Simulation summary

Q: What does r²SCAN with HSE06 band edges give for Ni on Co's site in CaCo2O4 [Pnma] (site 4c at 0.06 0.25 0.39, in the growth that favours it most)?
A: The formation energy in the +1 charge state with the Fermi level at the valence band maximum is -0.87 eV, the formation energy in the 0 charge state with the Fermi level at the valence band maximum is 0.45 eV and the formation energy in the -1 charge state with the Fermi level at the valence band maximum is 2.20 eV.